Calculated properties

## CdMgP4 (#7)
r²SCAN results
unit-cell volume: 278.9 Å³
number of formula units Z: 2

## Os3TiSc2Bi3Na2O18 (#143)
HSE results
unit-cell volume: 364.0 Å³
number of atoms in the cell: 29

## Sr6YSc(BO3)6 (R-3)
r²SCAN results
unit-cell volume (hexagonal axes): 1205 Å³
number of formula units Z: 3

## MnBe4N4Cl (#82)
r2SCAN+rVV10 results
unit-cell volume: 180.6 Å³
number of atoms in the cell: 20

## B3P2Sb (#156)
AM05 results
unit-cell volume (Z = 1): 81.51 Å³
volume per atom: 13.58 Å³

## PdLi2Se2 (#36)
r2SCAN+rVV10 results
unit-cell volume (20 atoms): 365.4 Å³

## SiSe2 (Ibam)
MACE-MPA-0+D3(BJ) (machine-learned potential) results
unit-cell volume: 342.6 Å³
number of formula units Z: 4
volume per atom: 28.55 Å³

## Al6P5As (P-4m2)
GGA-PBEsol results
unit-cell volume: 250.1 Å³
number of atoms in the cell: 12
volume per atom: 20.84 Å³

## MnW3 (#225)
r²SCAN results
unit-cell volume: 241.9 Å³
number of formula units Z: 4

## NiBrI (#160)
rev-vdW-DF2 results
unit-cell volume (hexagonal axes): 229.1 Å³
number of atoms in the cell: 9
volume per atom: 25.45 Å³

## VFe2Se4 (#12)
r2SCAN+rVV10 results
unit-cell volume (14 atoms): 267.8 Å³
volume per atom: 19.13 Å³

## GaHgAsS (#31)
r2SCAN+rVV10 results
unit-cell volume: 190.3 Å³
number of formula units Z: 2